First-principles data

We ran HSE06 hybrid DFT on BaGaGeH (space group P3m1) and found that its theoretical band gap is 0.87 eV.
When holes in Ba3Si2As4 (space group C2/c) is calculated with r2SCAN + SOC (remark: The undoped crystal's own electrons and holes change the coefficient by 10 μV/K or more up to 10¹⁹ per cm³ at 900 K, and the second set's often at heavier doping and lower temperature too. Those values hang on the gap, and on giving electrons and holes the same relaxation time. r2SCAN usually makes a gap too narrow. HSE06 gives these bands a gap of 1.32 eV), the maximum S²σ/τ at 300 K is 13 ×10¹⁰ W/(m K² s), the maximum S²σ/τ at 600 K is 20 ×10¹⁰ W/(m K² s) and the maximum S²σ/τ at 900 K is 24 ×10¹⁰ W/(m K² s).
When P63/mmc Ti(10-11) on Aem2 Bi2TeO5(100) is calculated with r2SCAN+rVV10 with HSE06 band edges (remark: this method failed a lab check: a barrier's change between two metals on one substrate), the Φ_Bn is 0.05 eV and the Φ_Bp is 3.04 eV.
When Sr4Y2Cu4Fe2O15 (space group Fmmm) is calculated with r2SCAN+U, the bulk modulus K is 140 GPa.
We ran r2SCAN+rVV10 with HSE06 band edges on V_In in Rb6InP3S14 (space group C2/c) (under the most favorable growth conditions for the defect) and found that its E_form at the VBM (q = +1) is 0.85 eV, its E_form at the VBM (q = 0) is 0.65 eV and its E_form at the VBM (q = -1) is 2.05 eV.
When Pd6Ge2Si (space group P-62m) is calculated with r2SCAN meta-GGA, the 4d orbital population per Pd atom (occupied states) is 9.3, the centroid of the occupied Pd 4d PDOS (E_F = 0) is -3.41 eV, the 4s orbital population per Ge atom (occupied states) is 1.4, the centroid of the occupied Ge 4s PDOS (E_F = 0) is -9.30 eV, the 4p orbital population per Ge atom (occupied states) is 2.7 and the centroid of the occupied Ge 4p PDOS (E_F = 0) is -4.07 eV.
We ran HISS+SOC on HgGa2PbBr4 (space group C2/m) and found that its cell volume per atom is 31.9 A^3/atom.
We ran Stillinger-Weber (force field) on Hg6ZnCd5Se4Te8 (space group Fmm2) and found that its shear modulus (VRH average) is 19.11 GPa, its E_Hill is 50.45 GPa, its Γ-point frequency of the computational cell's topmost phonon branch is 280.4 cm^-1, its mixing energy relative to Hg3Zn3Se2Te4 and Hg3Cd3Se2Te4 in the Pmm2 structure is 1.529 meV per atom, its Poisson's ratio (Voigt–Reuss–Hill average) is 0.320 and its speed of sound (longitudinal, polycrystalline) is 3.208 km s⁻¹.
When Hf2Zr2O (space group P4/mmm) is calculated with r2SCAN meta-GGA, the elastic shear modulus is 77 GPa and the elastic modulus (E) is 195 GPa.
When H_i in CaC2O4 (space group Pmna) is calculated with HSE06 hybrid DFT, the ε(1+/0) − E_v is 3.28 eV, the E_c − ε(1+/0) is 1.65 eV, the ε(0/1-) − E_v is 3.34 eV and the E_c − ε(0/1-) is 1.59 eV.
When Zn4AlGaO7 (space group P63/mmc) ((0001) plane strained biaxially by +3%) is calculated with HSE06 hybrid DFT, the theoretical band gap is 3.01 eV.
We ran r2SCAN+rVV10 on SrMg5Bi4 (space group P-3m1) and found that its Pugh ratio (K/G) is 2.01, its longitudinal sound velocity v_L is 3.37 km s⁻¹, its transverse sound velocity is 1.84 km s⁻¹, its Debye sound velocity v_D is 2.06 km s⁻¹, its Θ_D is 198 K and its minimal lattice thermal conductivity (k_min) is 0.41 W m⁻¹ K⁻¹.